First-principles data

formula, symmetry, system, theory, result
AlB3P2As2, "P3m1, no. 156", "(0001) biaxial strain, ε = -1%", PET-OMat-S (machine-learned potential), lowest optical-branch frequency at the BZ center (negative for an imaginary mode) 76.97 cm^-1
Ba2GaNbO6 (barium gallium niobium oxide), "Fm-3m, no. 225", "under biaxial strain of +3% in the (111) plane, other dimensions fixed", PBEsol, lowest optical-branch frequency at the BZ center (negative for an imaginary mode) 104.9 cm^-1; average ε∞ 5.207; long-wavelength index of refraction (isotropic average) 2.282; extraordinary minus ordinary refractive index -0.017
HgCd3SeTe3, "P3m1, no. 156", -, Stillinger-Weber (force field), lowest optical-branch frequency at the BZ center (negative for an imaginary mode) 32.92 cm^-1
Ba2Ca2SiGeSe8, Pm, on the lattice of Ba2Ca2SiGeS8, HSE06, lowest optical-branch frequency at the BZ center (negative for an imaginary mode) -47.60 cm^-1